According to r²SCAN, Zn3Ga2Cr12S24 (space group #119) has a mean phonon frequency ⟨ω⟩ for Zn atoms of 152 cm^-1, a mean phonon frequency ⟨ω⟩ for Ga atoms of 180 cm^-1, a mean phonon frequency ⟨ω⟩ for Cr atoms of 237 cm^-1 and a mean phonon frequency ⟨ω⟩ for S atoms of 277 cm^-1.